tetragonal Ta3Cu2 (space group I4/mmm), with the lattice vectors of V3Cu2; r2SCAN meta-GGA; lowest optical phonon at the zone centre (negative if imaginary) 130.8 cm⁻¹